At the HSE level, YLiKF$_5$ (P2$_1$/c) shows a computed band gap of 9.56 eV.
At the r²SCAN level, BaLa2MnSeS4 (I4/mcm) shows a computed band gap of 1.52 eV.
According to HSE, Ca$_4$Ba$_3$H$_{12}$Cl$_2$ (P$\bar{6}$) has a computed band gap of 4.17 eV.
According to r2SCAN+U, MnTeO4 (Cmmm) has a computed band gap of 0.00 eV.
At the MS-PBEl level, NbZrSi (Pnma) shows a computed band gap of 0.00 eV.
At the r²SCAN level, CoLa$_2$Ba (C2/m) shows a computed band gap of 0.00 eV.
According to r²SCAN, CdAgSr$_2$ (Amm2) has a computed band gap of 0.00 eV.
At the GW (G0W0 from r2SCAN) level, Ti$_2$PbO$_5$ (Pmmn) shows a computed band gap of 4.39 eV.
At the r²SCAN level, CuBSSe (Cc) shows a computed band gap of 1.65 eV.
At the HISS level, cubic InAgCs$_2$Cl$_6$ (geometry from r2SCAN plus rVV10 nonlocal correlation) shows a computed band gap of 3.03 eV.
At the r2SCAN+U level, AlFeF$_6$ (R$\bar{3}$) shows a computed band gap of 4.22 eV.
According to r²SCAN, the (001) CuNi$_2$Ti surface (Pmmn) (4.4 Å thick film) has a computed band gap of 0.00 eV.
According to r2SCAN+rVV10, perovskite RbMnF3 (Pm-3m) has a computed band gap of 3.63 eV.
At the HSE level, Al$_2$MgTe$_4$ (I$\bar{4}$) shows a computed band gap of 3.01 eV.
At the r²SCAN level, Zr2PdAuGa2 (P-3m1) (P-3m1 order with 25% unlike pairs) shows a computed band gap of 0.00 eV.
At the GGA-PBEsol level, CuSnBi (P63mc) (at 1 GPa) shows a computed band gap of 0.00 eV.
At the r2SCAN+rVV10 level, Cu3VO6 (P-1) shows a computed band gap of 0.52 eV.
According to DD-r2SCANH, SnTi$_2$PbO$_6$ (Amm2) (uniaxial strain ε = -1.5% along [100]) has a computed band gap of 2.93 eV.
At the r²SCAN level, SrIr2P2 (P3221) shows a computed band gap of 0.38 eV.
According to HSE, Ni$_6$PtMn (P4/mmm) (superlattice with 1/1 periodicity) has a computed band gap of 0.00 eV.
According to HSE, RbCdP (P-6m2) has a computed band gap of 0.82 eV.
At the HLE16 level, BeTe (P42/mnm) shows a computed band gap of 3.01 eV. In experiments on BeTe (zinc blende, F-43m), the band gap is 2.8 eV (300 K, indirect, optical reflection).
At the HISS level, Sn$_2$CdI$_6$ (C2/m) (uniaxial strain ε = +0.5% along [100]) shows a computed band gap of 2.46 eV.
At the DFT-LDA level, Y3PdAg2 (P4/mmm) shows a computed band gap of 0.00 eV.
According to HSE, NiS6F2 (C2/m) has a computed band gap of 2.60 eV.
At the HSE level, Ca$_2$BaPSb (P4mm) shows a computed band gap of 2.22 eV.
According to r2SCAN+U, CoBaF$_4$ (I4/mcm) has a computed band gap of 3.77 eV.
At the HSE level, the (100) PtRhW surface (Imm2) (5.5 Å thick film) shows a computed band gap of 0.00 eV.
At the r²SCAN level, Zn$_3$Rh$_2$Ca$_4$ (C2/m) shows a computed band gap of 0.00 eV.
According to HSE, NpRh$_2$K$_2$S$_6$ (C2/m) has a computed band gap of 2.11 eV.
According to r²SCAN, Ga$_3$NiCa$_2$ (P6$_3$/mmc) has a computed band gap of 0.00 eV.
At the GGA-PBEsol level, Bi$_2$ZnMg$_2$ (P3m1) shows a computed band gap of 0.00 eV.